At the r²SCAN level, Al9 C16 Zr10 (space group P6_3mc, no. 186) shows a net magnetic moment of 0.00 μB per atom.
According to r²SCAN+rVV10, Cs1 P1 S5 V1 (space group P-1, no. 2) has a formation energy of -0.93 eV per atom.
At the r²SCAN+rVV10 with HSE06 band edges level, NaBr(100) with a BaZrN2(001) overlayer shows a valence offset (film less substrate) of 2.33 eV and a conduction offset (film less substrate) of -1.02 eV.
According to r²SCAN + SOC, lutetium orthoaluminate perovskite has a r2SCAN gap with the coupling of 6.72 eV.
At the HSE12s level, TaGe2 (space group P6222) (at 15 GPa) shows a lowest optical phonon at the zone centre (negative if imaginary) of 76.14 cm⁻¹.
At the r²SCAN + SOC level, electrons in the conduction band of Cu1 S2 Y1 (space group Pnma, no. 62) shows a Seebeck coefficient at 600 K (doping 1e+18 per cm³) of -689 μV/K, a Seebeck coefficient at 600 K (doping 1e+19 per cm³) of -491 μV/K, a Seebeck coefficient at 600 K (doping 1e+20 per cm³) of -294 μV/K and a Seebeck coefficient at 600 K (doping 1e+21 per cm³) of -118 μV/K.
According to HSE03, Ir2CdAl (space group P4/mmm) (on the lattice of Ir2ZnAl) has a lowest optical phonon at the zone centre (negative if imaginary) of 128.7 cm⁻¹.
At the PBEsol level, tin at the vanadium position (Sn_V) in calcium metavanadate (CaV2O6) (space group C2/c, no. 15) (1 in 8) shows a calculated gap between filled and empty levels of 0.498 eV.
According to r²SCAN, a randomly substituted solid solution of CaAl1.5Ga2.5O7 (space group C2/c, no. 15) has a formation energy of -2.68 eV per atom.
According to r²SCAN, Co1 Ga1 Pd1 Sc1 (space group F-43m, no. 216) has a largest spin moment within a sphere of 1.56 μB.
At the r²SCAN level, In1 Mg2 N4 P1 (space group Pmn2_1, no. 31) shows a highest polar longitudinal frequency of 980 cm-1.
At the r²SCAN level, Ga1 Ni2 Pt6 (space group P4_2/mnm, no. 136) shows a field gradient Vzz (Ni) of 4.38 ×10²¹ V/m², a field gradient's asymmetry (Ni) of 0.62, a quadrupole coupling size (Ni) of 17.1 MHz, a highest NQR line (Ni) of 9.10 MHz, a field gradient Vzz (Ga) of -2.98 ×10²¹ V/m² and a field gradient's asymmetry (Ga) of 0.83.
At the r²SCAN level, the (001) facet of As1 Cr1 Fe1 O3 Sr2 (space group P4/nmm, no. 129) shows a surface energy of 1.24 J/m².
At the BEEF-vdW level, Sc substituting for Y in Y3Rh2NiIn3 (space group P31m) (1 in 9) (remark: doubtful: it includes the strain energy of another functional's geometry) shows a substitution energy of 0.31 eV.
At the r²SCAN level, the (001) facet of CaBe2Ge2-type YIr2Si2 (Y-terminated, with Ir beneath) shows a work function of 2.45 eV.
At the r²SCAN level, the (01-12) facet of Ba8 Bi10 O27 (space group R-3, no. 148) (remark: perhaps lowered by a distortion) shows a surface energy of 0.44 J/m².